Calculations on PuCa3N4 (C2/m) with DFT (r2SCAN) yield a calculated VBM–CBM gap of 0.28 eV.

With hybrid DFT (HSE06), we obtain for Ca4PBr5 (C2/m) a calculated VBM–CBM gap of 3.00 eV.

Calculations on tetragonal TlInTe2 (I4/mcm) with HSE06 with spin–orbit coupling yield a 600 K thermoelectric power (TEP) without doping of -154 μV/K and a 900 K thermoelectric power (TEP) without doping of -144 μV/K.

With r2SCAN+rVV10, we obtain for In2Rb4S5 (P-1) an rms vibrational amplitude of S in the a direction at 298 K of 0.172 Å, a √⟨u_b²⟩ of S at 298 K of 0.147 Å and a r.m.s. amplitude of thermal vibration of S along the c-axis at T = 298 K of 0.149 Å.